Computed values

* AgTe2Se [I4/mmm]: SCAN volume of the conventional unit cell 202.4 Å³, number of formula units Z 2
* Sr4PbPt4O11 [P-1]: DFT (r2SCAN) volume of the conventional unit cell (40 atoms) 574.0 Å³
* aluminate sodalite Cd4Al6O12S: DFT (r2SCAN) unit cell volume 691.4 Å³, number of formula units Z 2
* LaAgBi2 [P4/nmm]: PET-OMat-S (machine-learned potential) unit cell volume (Z = 2) 230.0 Å³
* MnAs2FeO6 [R3m]: DFT (PBE) volume of the unit cell (hexagonal axes, Z = 3) 393.9 Å³
* Ag [Fm-3m]: DFT (PBEsol) cell volume V (4 atoms) 66.48 Å³
* Ac2AlTiO5N [I4mm]: hybrid DFT (HSE06) volume of the conventional unit cell (Z = 2) 242.2 Å³
* Au4Cu3In [Fmmm]: SevenNet-l3i5 (machine-learned potential) (remark: doubtful: it relaxed to a cell whose proportions differ from the given one's by over 8%) volume of the conventional unit cell (Z = 4) 520.6 Å³
* YSc2AgC [P4/mmm]: DFT (r2SCAN) cell volume V (Z = 1) 100.1 Å³
* HfSi3C2Ge2 [P3m1]: DFT (PBEsol) unit cell volume 134.8 Å³, number of formula units Z 1, volume per atom 16.85 Å³
* TiSnSi2O8 [P3]: DFT (PBEsol) cell volume (12 atoms) 232.2 Å³, volume per atom 19.35 Å³
* Ag2CdSiS4 [I-42m]: HSE06+D3 volume of the conventional unit cell (Z = 2) 344.0 Å³
* W9C [C2/m]: DFT (r2SCAN) unit cell volume 892.2 Å³, number of atoms in the cell 60
* LiInO2 [I4_1/amd]: r²SCAN+rVV10 unit cell volume (Z = 4) 172.6 Å³
* CuAu-ordered AlInAs2 [P-4m2]: PW91 cell volume 104.8 Å³, number of formula units Z 1
* LiLa2VO6 [P2_1/c]: DFT (r2SCAN) volume of the unit cell (20 atoms) 233.8 Å³